First-principles data

Task: estimate the MACE-MPA-0 (machine-learned potential) result for trigonal Co2GeZn2 (P-3m1) (-2.4% uniaxial strain parallel to [11-20]).
Answer: lowest optical phonon at the zone centre (negative if imaginary) 115.8 cm⁻¹

Task: estimate the GGA-PBEsol result for trigonal Cd3Hg2MgTe6 (P3m1) (ε = +3.6% along [1-100], all other strain components zero) (remark: doubtful: differences from other cells or methods may come from unequal k-meshes, smearings or other settings).
Answer: lowest optical phonon at the zone centre (negative if imaginary) 16.83 cm⁻¹

Q: What does r²SCAN give for monoclinic BiK3Se4 (C2/m) (using the Ag3BiSe4 cell parameters)?
A: The lowest optical phonon at the zone centre (negative if imaginary) is -67.69 cm⁻¹.

Task: estimate the r²SCAN+D3(BJ)-ATM result for Rb2NaAgTiSe4 (C222) (at 2 GPa).
Answer: lowest optical phonon at the zone centre (negative if imaginary) 17.18 cm⁻¹, mean electronic relative permittivity 4.588 and long-wavelength refractive index (mean over directions) 2.142

Task: estimate the PET-MAD-S 1.6+D3(BJ) (machine-learned potential) result for triclinic Br2GaI (P-1).
Answer: lowest optical phonon at the zone centre (negative if imaginary) 30.67 cm⁻¹

Task: estimate the HSE06+D3(BJ) result for monoclinic Br6SrTh (C2/m) (using the CaThBr6 cell parameters).
Answer: lowest optical phonon at the zone centre (negative if imaginary) 10.89 cm⁻¹

Q: What does PET-MAD-S 1.6 (machine-learned potential) give for MgLa4Ga (P4/mmm)?
A: The lowest optical phonon at the zone centre (negative if imaginary) is 47.92 cm⁻¹.

Task: estimate the PET-OMat-S (machine-learned potential) result for rhombohedral CoNi2Pd (R3m) (+1.2% (0001) biaxial strain).
Answer: lowest optical phonon at the zone centre (negative if imaginary) 78.25 cm⁻¹

Q: What does r²SCAN give for Ba3Sc2Cu2O5Se2 (I4/mmm) (on the lattice of Ba3Sc2Cu2O5S2)?
A: The lowest optical phonon at the zone centre (negative if imaginary) is 27.13 cm⁻¹.

Task: estimate the r²SCAN result for rhombohedral In3N7Sc4 (R-3m).
Answer: lowest optical phonon at the zone centre (negative if imaginary) 72.60 cm⁻¹, mean lattice thermal conductivity at 300 K 10.08 W/(m K), lattice thermal conductivity across the c axis at 300 K 11.56 W/(m K), lattice thermal conductivity along the c axis at 300 K 7.120 W/(m K) and mean lattice thermal conductivity at 300 K with a single isotope of each element 10.09 W/(m K)

Q: What does MACE-MPA-0 (machine-learned potential) give for monoclinic AsAuTe4 (C2/m) (+1.5% uniaxial strain parallel to [100])?
A: The lowest optical phonon at the zone centre (negative if imaginary) is 38.53 cm⁻¹.

Task: estimate the PET-OMat-S (machine-learned potential) result for orthorhombic CuPtZn2 (Cmmm).
Answer: lowest optical phonon at the zone centre (negative if imaginary) 71.40 cm⁻¹

Q: What does MACE-MPA-0 (machine-learned potential) give for orthorhombic B3V2 (Cmcm)?
A: The lowest optical phonon at the zone centre (negative if imaginary) is 171.1 cm⁻¹.

Task: estimate the GGA-PBEsol result for tetragonal AgFPbTe (P4/nmm) (P = 6 GPa).
Answer: lowest optical phonon at the zone centre (negative if imaginary) 48.29 cm⁻¹, mean electronic relative permittivity 12.54 and long-wavelength refractive index (mean over directions) 3.541

Q: What does GGA-PBEsol give for MgCN2 (P63/mmc) (at 4.5 GPa)?
A: The lowest optical phonon at the zone centre (negative if imaginary) is -34.05 cm⁻¹.

Task: estimate the GGA-PBEsol result for CdAl2O4 (R3m).
Answer: lowest optical phonon at the zone centre (negative if imaginary) 42.92 cm⁻¹, mean electronic relative permittivity 3.806, long-wavelength refractive index (mean over directions) 1.951 and birefringence (extraordinary less ordinary index) 0.039

Q: What does GGA-PBEsol give for ScAlN2 (R3m)?
A: The lowest optical phonon at the zone centre (negative if imaginary) is 161.6 cm⁻¹, the mean lattice thermal conductivity at 300 K is 74.74 W/(m K), the lattice thermal conductivity across the c axis at 300 K is 88.34 W/(m K), the lattice thermal conductivity along the c axis at 300 K is 47.55 W/(m K) and the mean lattice thermal conductivity at 300 K with a single isotope of each element is 74.80 W/(m K).

Q: What does GGA-PBEsol give for tetragonal AgAl2Sc3 (P4/mmm)?
A: The lowest optical phonon at the zone centre (negative if imaginary) is 94.31 cm⁻¹.

Q: What does GGA-PBEsol give for trigonal MoNb2Ru9 (P-3m1)?
A: The lowest optical phonon at the zone centre (negative if imaginary) is 104.0 cm⁻¹.

Q: What does PET-OMat-S (machine-learned potential) give for rhombohedral SSe3Sn4 (R-3m) (using the Pb4SSe3 cell parameters)?
A: The lowest optical phonon at the zone centre (negative if imaginary) is -76.41 cm⁻¹.

Q: What does HSE give for Mg2GeSiP4 (I-4) (on the lattice of Mg2SnSiP4)?
A: The lowest optical phonon at the zone centre (negative if imaginary) is 131.2 cm⁻¹.

Q: What does GGA-PBEsol give for Ga5Al3Sb4As4 (Amm2) (+3% uniaxial strain along [100], other dimensions held)?
A: The lowest optical phonon at the zone centre (negative if imaginary) is 48.93 cm⁻¹.

Task: estimate the GGA-PBEsol result for trigonal N5Nb2Ta2Ti (P3m1).
Answer: lowest optical phonon at the zone centre (negative if imaginary) 86.58 cm⁻¹, resistivity from phonons at 300 K (in the basal plane) 25.34 μΩ cm, resistivity from phonons at 300 K (along c) 110.6 μΩ cm, electron-phonon coupling constant λ 0.240 and electrons' mean free path at 300 K 10.61 nm

Q: What does GGA-PBEsol give for tetragonal AgCuPS4 (I-4) (-4.5% biaxial (001) strain at constant perpendicular cell length)?
A: The lowest optical phonon at the zone centre (negative if imaginary) is 64.44 cm⁻¹.

Q: What does GGA-PBEsol give for ZrAuCu4 (F-43m)?
A: The lowest optical phonon at the zone centre (negative if imaginary) is 108.1 cm⁻¹.

Task: estimate the r²SCAN result for trigonal MgMoO6Te (P312).
Answer: lowest optical phonon at the zone centre (negative if imaginary) -205.6 cm⁻¹

Task: estimate the r²SCAN result for tetragonal AgAuCu2 (P4/mmm).
Answer: lowest optical phonon at the zone centre (negative if imaginary) 97.14 cm⁻¹

Q: What does MACE-MPA-0 (machine-learned potential) give for Pd3S (Cmcm)?
A: The lowest optical phonon at the zone centre (negative if imaginary) is 41.96 cm⁻¹.

Q: What does GGA-PBEsol give for MgO (Fm-3m) (+1.6% uniaxial strain along [110])?
A: The lowest optical phonon at the zone centre (negative if imaginary) is 363.7 cm⁻¹.

Task: estimate the HSE result for rhombohedral O3ReZn (R-3).
Answer: lowest optical phonon at the zone centre (negative if imaginary) 163.9 cm⁻¹

Q: What does r²SCAN give for KCd2InSe4 (I-42m) (+2% biaxial strain in the (001) plane)?
A: The lowest optical phonon at the zone centre (negative if imaginary) is 43.32 cm⁻¹.

Task: estimate the HSEsol result for orthorhombic Cu2Se3Si (Imm2).
Answer: lowest optical phonon at the zone centre (negative if imaginary) 54.39 cm⁻¹